SrLaNiRuO4 (space group I-4m2, #119) by r²SCAN+U → net magnetic moment per f.u. 3.00 Bohr magnetons
Co(SCN)2 (space group P-1, #2) by r²SCAN+rVV10 → net moment per formula unit 0.00 μB
FrRuCl2F4 (space group P-1, #2) by PBEsol+SOC (remark: not the ground state) → net moment per formula unit 2.98 μB
V8Sn (space group R-3, #148) by GGA-PBEsol → total magnetic moment 0.00 μB/formula unit
CoRh2Se4 (space group C2/m) by MGGAC (remark: other calculations of this phase find no net moment) → net moment per formula unit 3.00 μB
Sc2MgN (space group R-3m, #166) by r²SCAN (remark: the magnetic order is undecided) → magnetic moment 0.00 μB/formula unit
AgBrCl (space group I4/mmm, #139) by r²SCAN+rVV10 → total magnetic moment 0.00 μB/formula unit
K2MnS6 (space group R-3, #148) by r²SCAN → total spin moment 0.00 μB/formula unit
PtHgCd (space group Pmmm) by r²SCAN → magnetic moment 0.00 μB per formula unit
NaRh3B2 (space group P6/mmm, #191) by r²SCAN → M_tot 0.00 μB per formula unit
Np4AsP3 (space group Im-3m, #229) by AM05 (remark: another spin order may be lower) → magnetic moment 15.04 μB/formula unit
Fe2TiO4 (space group Imma) by vdW-DF3-opt2 → total magnetic moment 0.2 μB per formula unit
Cs2SiAsP (space group C2/m, #12) by r²SCAN+rVV10 → net moment 0.00 μB/formula unit
Li4CrVO6 (space group C2, #5) by r²SCAN+U → magnetic moment per formula unit 3.0 μB
Ag2CrF5 (space group C2/c, #15) by r²SCAN → net magnetic moment 0.00 μB per formula unit
GaHfNBr (space group Pmmn, #59) by r²SCAN+rVV10 → magnetic moment per formula unit 0.00 μB
Sc3Fe2AlO9 (space group Cmmm, #65) by GGA-PBEsol (remark: another spin order may be lower) → magnetic moment per formula unit 2.33 μB
Na5Cu2Ni3O10 (space group C2/m) by r²SCAN+U (remark: the magnetic order is undecided) → net moment 0.00 μB/formula unit
Sr2NiMoO6 (space group I4/m) by GGA-PBE (remark: not the ground state) → total magnetic moment per formula unit 2.0 μB
Cs2NaRuF6 (space group Fm-3m, #225) by r²SCAN (remark: the magnetic order is undecided) → M_tot 0.00 μB per formula unit
Zr2GeTe (space group P6_3/mmc, #194) by r²SCAN → total spin moment 0.00 μB per formula unit
AgZn3InS5 (space group C222_1, #20) by r²SCAN+rVV10 → magnetic moment per formula unit 0.00 μB
Lu2TlC (space group P63/mmc) by r²SCAN → magnetic moment per formula unit 0.00 μB
TiCo2Se3 (space group P2_1/m, #11) by rVV10 (remark: other calculations of this phase find no net moment) → magnetic moment 2.11 μB per formula unit
YTiN (space group P-3, #147) by r²SCAN (remark: the magnetic order is undecided) → total spin moment 0.15 μB per formula unit
Ti3Te (space group Pm-3m, #221) by r²SCAN → magnetic moment per formula unit 0.00 μB
V2Mn2C3 (space group R-3m, #166) by r²SCAN → magnetic moment 0.00 μB/formula unit
Co4Ni (space group Immm, #71) by GGA-PBEsol → magnetic moment 7.02 μB/formula unit
KMg3SbTe2 (space group P6_3/mmc, #194) by r²SCAN → magnetic moment 0.00 μB per formula unit
HfCr2N3 (space group I4/mmm, #139) by GGA-PBEsol (remark: another spin order may be lower) → net magnetic moment 5.30 μB per formula unit
NdRhCu (space group Imma, #74) by r²SCAN (remark: 4f moments left out) → net moment per formula unit 0.00 μB
Sr4Al4Si4H3 (space group P3m1, #156) by r²SCAN → total spin moment 0.97 μB per formula unit